Computed values

r²SCAN gives O2 Rb1 Sc1 (space group P63/mmc) a unit-cell volume of 131.7 Å³, a number of formula units Z of 2 and a volume per atom of 16.46 Å³.
HSE06+D3 predicts that zinc-blende mercury selenide (space group F-43m) has a unit cell volume of 225.5 Å³ and a number of atoms in the cell of 8.
SCAN+rVV10 gives tin ditelluride (SnTe2) (space group R-3m) a unit cell volume (hexagonal axes, 18 atoms) of 561.8 Å³.
GGA-PBE gives C2 Mn1 Ni4 Si1 (space group I4/mcm) a volume of the unit cell (Z = 4) of 312.0 Å³ and a volume per atom of 9.750 Å³.
GGA-PBEsol gives Hf2 Si4 Ta1 V1 (space group Pmmm) a unit cell volume (Z = 1) of 123.8 Å³.
SevenNet-l3i5 (machine-learned potential) gives Mg6 O7 Zn1 (space group C2/m) a unit cell volume (28 atoms) of 272.2 Å³.
HSE predicts that MnCo2Ni2 (space group C2/m) (remark: doubtful) has a cell volume (10 atoms) of 122.9 Å³.
LDA predicts that hafnium disulfide (HfS2) (space group R-3m) has a cell volume V (hexagonal axes) of 193.8 Å³, a number of atoms in the cell of 9 and a volume per atom of 21.54 Å³.
GGA-PBE gives Li5 Zn1 (space group P-62m) a volume of the conventional unit cell of 104.3 Å³ and a number of formula units Z of 1.
WC predicts that zircon lutetium orthovanadate has a unit cell volume (Z = 4) of 305.0 Å³.
GGA-PBEsol predicts that ordered EuCd0.5Zn0.5 (space group P4/mmm) has a cell volume V (4 atoms) of 104.0 Å³.
r²SCAN predicts that Ca3 La1 P3 (space group P213) has a cell volume of 691.9 Å³ and a number of atoms in the cell of 28.
GGA-PBE gives Al1 Ga6 P7 (space group R3m) a unit cell volume (hexagonal axes, 42 atoms) of 875.6 Å³.
r2SCAN+U+rVV10 gives Fe2O(SO4)2·8H2O (space group P-1) a unit-cell volume (Z = 1) of 378.9 Å³.
GGA-PBEsol predicts that Bi2 S1 Se2 (space group Pnnm) has a volume of the conventional unit cell of 295.8 Å³ and a number of atoms in the cell of 10.
r2SCAN+U predicts that F6 Na2 Ni1 (space group P321) has a volume of the unit cell of 351.5 Å³ and a number of atoms in the cell of 27.